Calculated properties

According to r2SCAN+rVV10, Ca5P3H (space group P6_3/mcm) has a magnetic moment per formula unit of 0.00 μB.
According to r2SCAN meta-GGA, PtSi2 (space group Pa-3) has a net magnetic moment of 0.00 μB/formula unit.
At the r2SCAN+rVV10 level, CdZnSe2 (space group I-42d) shows a total magnetic moment of 0.00 μB/formula unit.
At the r2SCAN+D4 level, GeSbSe (space group Pnna) shows a net magnetic moment of 0.00 μB/formula unit.
According to DFT-LDA, Co2WAl2 (space group I4/mmm) (remark: another spin order may be lower) has a net moment per formula unit of 1.03 μB.
According to r2SCAN meta-GGA, Be5Te3Se2 (space group C2) has a total magnetic moment of 0.00 μB/formula unit.
At the r2SCAN meta-GGA level, KAs3O5 (space group C2/m) shows a magnetic moment of 0.00 μB per formula unit.
According to r2SCAN+rVV10, MgHg2CdS4 (space group I-42m) has a total magnetic moment of 0.00 μB/formula unit.
At the r2SCAN+rVV10 level, TlAl4As3S2 (space group I4_1md) shows a M_tot of 0.00 μB per formula unit.
At the r2SCAN+rVV10 level, BBi (space group Cmme) shows a total spin moment of 0.00 μB/formula unit.
At the r2SCAN meta-GGA level, Ca3Mo2O7 (space group Cmc2_1) shows a net magnetic moment of 0.00 μB/formula unit.
According to r2SCAN meta-GGA, YSiB (space group Pmmm) has a total magnetic moment of 0.00 μB/formula unit.